| formula | space group | system | theory | result |
|---|---|---|---|---|
| AgCoH6K2 | P-3m1 | - | r²SCAN | magnitude of the H quadrupole coupling constant 0.065 MHz; max. NQR freq. (H) 0.051 MHz |
| C4Ca3Co | C2/m | - | r²SCAN | resistivity × MFP, worst axis 271 ×10⁻¹⁶ Ω m² |
| AgMg4Y5 | P4/mmm | - | r²SCAN | plasma energy ħω_p 3.13 eV; rms electron group velocity at EF 3.40 ×10⁵ m/s; ρ0 × λ 18.5 ×10⁻¹⁶ Ω m²; smallest intraband plasma frequency 3.08 eV; maximum Drude plasma frequency 3.15 eV; resistivity × MFP along the best axis 17.7 ×10⁻¹⁶ Ω m² |
| Ni14PtCu | Amm2 | - | r²SCAN | DOS at the Fermi level 1.07 per eV per atom |
| Cd4STe3 | R3m | - | GGA-PBEsol | enthalpy of formation -0.4 eV per atom |
| Ga2NY4 | I4/mmm | - | r²SCAN | ε2 at 3 eV excluding the intraband (Drude) term 11; ε2 at 5 eV excluding the intraband (Drude) term 7.3 |
| GaTeY2 | P63/mmc | - | GGA-PBEsol | enthalpy of formation -0.9 eV per atom |
| C9H5Cl3N2O | P21/c | - | r²SCAN+rVV10 | energy above the hull (EAH) 330 meV/atom; crystal binding energy relative to isolated atoms 4.95 eV per atom; volumetric mass density 1.77 g/cc |
| Au5In2Ge2 | C2/m | - | r²SCAN | plasma energy ħω_p 5.44 eV; rms electron group velocity at EF 8.36 ×10⁵ m/s; ρ0 × λ 14.9 ×10⁻¹⁶ Ω m²; smallest intraband plasma frequency 4.76 eV; maximum Drude plasma frequency 6.12 eV; resistivity × MFP along the best axis 11.9 ×10⁻¹⁶ Ω m² |
| AlC3In2Nb6 | Cm | - | PET-MAD-S 1.6 (machine-learned potential) | transverse acoustic velocity vT in polycrystalline form 3.365 km/s; elastic-constant Debye temperature TD 448.1 K |
| Fe2Ni2Cu | C2/m | - | r²SCAN | number of 3d electrons per iron atom in filled states 6.7; barycentre of the filled part of the Fe 3d band referenced to the Fermi energy -3.11 eV; number of 3d electrons per nickel atom in filled states 8.8; barycentre of the filled part of the Ni 3d band referenced to the Fermi energy -2.29 eV; number of 3d electrons per copper atom in filled states 9.7; barycentre of the filled part of the Cu 3d band referenced to the Fermi energy -3.34 eV |
| Tl2Se | P-3m1 | - | rev-vdW-DF2 | energy per unit area required to peel a layer from the bulk 18.2 meV/Å^2 |
| F6MoZn(11-20) surface | R-3 | 7.8 Å film | r²SCAN+rVV10 | E_surf 0.7 J/m^2 |
| AgCl4FeNa | I212121 | - | HSE | calculated smallest direct band-gap energy Eg,dir 3.52 eV |
| SnSi6C2Ge5 | R3m | - | N12 | electronic density of states near the Fermi level (within about 0.4 eV) 0.077 states/eV per atom |
| PSSe3Y | P-1 | - | r²SCAN with spin–orbit coupling | intrinsic carrier concentration at 900 K 4.5e+15 per cm³ |